Calculated properties

BaAgCu3Se3 (space group Cmcm), element: Cu
functional: DFT-PBEsol
lowest PBEsol frequency among zone-center optical phonons and cell-doubling modes: 15 cm-1